Computed values

r2SCAN meta-GGA run on CaNiIn (space group Pnma) finished: R at λ = 450 nm = 55 %, R at λ = 550 nm = 58 %, R at λ = 633 nm = 56 %, R at λ = 650 nm = 57 %
r2SCAN meta-GGA run on Zr8Co2Zn (space group C2/m) finished: R at λ = 450 nm = 55 %, R at λ = 550 nm = 55 %, R at λ = 633 nm = 57 %, R at λ = 650 nm = 57 %
r2SCAN meta-GGA run on W2AlGe3 (space group P4mm) finished: R at λ = 450 nm = 47 %, R at λ = 550 nm = 48 %, R at λ = 633 nm = 50 %, R at λ = 650 nm = 50 %
r2SCAN meta-GGA run on LaPtGe2 (space group Cmcm) finished: R at λ = 450 nm = 44 %, R at λ = 550 nm = 47 %, R at λ = 633 nm = 48 %, R at λ = 650 nm = 48 %